formula; space group; system; experiment; theory; remark; result
UPdSn (10-10); P63/mmc; film thickness 17.0 Å; bulk UPdSn (CaIn2 type, P63/mmc): band gap 0 eV (a metal, no gap); PBEsol+D3(BJ); -; computed bandgap energy 0.00 eV
MoO3; Pnma; -; -; r2SCAN meta-GGA; -; "avg. Bader vol. (Mo) 9.1 Å^3; avg. Bader vol. (O) 14.9 Å^3"
Pd5AuSn4; Immm; -; -; MACE-MPA-0 (machine-learned potential); -; "polycrystalline shear modulus in the Voigt-Reuss-Hill approximation 31.44 GPa; E_Hill 85.23 GPa; Poisson's ratio (Hill) 0.355; isotropic aggregate V_P 3.720 km s⁻¹; aggregate shear-wave velocity V_S 1.762 km s⁻¹; Debye temperature (elastic) 218.4 K"
theta-Fe4Al13; C2/m; -; -; r2SCAN meta-GGA; the magnetic order is undecided; "largest site-resolved magnetic moment 0.99 μB; magnetisation μ_0M 0.00 T; magnitude of the spin polarisation of the Fermi-level density of states 0.00 %; energy of the lowest non-ferromagnetic order relative to the ferromagnetic state -2 meV per magnetic atom"
La2SnS5; Pbam; -; -; r2SCAN meta-GGA; -; bulk modulus K 78 GPa
amorphous Al0.8Si0.2O0.64N0.64; -; -; -; r2SCAN+rVV10; a learned potential made the glass; "electronic dielectric constant 3.48; static dielectric constant ε_0 9.06"
SrLaCuGe3; Fmmm; -; -; r2SCAN meta-GGA; -; average interband ε₂ between 800 and 2500 nm 16
Pt(001) in contact with BaWO4(001); -; -; -; r2SCAN+rVV10; this method failed a lab check: a work of adhesion's change between two substrates; "separation work 0.850 J m⁻²; work of adhesion (lesser of the work of separation and twice the metal surface energy) 0.854 J m⁻²; equilibrium contact angle 131 degrees"
YAu3Ga2 (100); C2/m; film thickness 22.9 Å; -; GGA-PBEsol; -; electronic density of states near the Fermi level (within about 0.2 eV) 0.376 states/eV per atom
amorphous Hf53Zr47 oxynitride with 13% N; -; -; -; r2SCAN+rVV10; a learned potential made the glass; "specific heat capacity in the harmonic approximation at 500 K 0.384 J g⁻¹ K⁻¹; specific heat capacity in the harmonic approximation at 600 K 0.397 J g⁻¹ K⁻¹"
Sr2Cu(BO3)2; P21/c; -; -; r2SCAN+U; -; "mass per unit volume 4.36 g cm⁻³; energy relative to competing phases -10 meV per atom"
Ba3Rh2WO9; P63/mmc; -; -; r2SCAN shifted to the HSE06 gap; -; "lowest photon energy with direct absorption coefficient α_dir ≥ 1 μm⁻¹ 3.36 eV; computed onset energy in excess of the band gap E_g 0.11 eV; lowest photon energy with direct absorption coefficient α_dir ≥ 10 μm⁻¹ 3.77 eV; absorption coefficient at 589 nm from direct transitions 0.00 per μm; ideal solar conversion efficiency of a 0.5 micron thick PV cell without phonon-assisted absorption 1.9 %"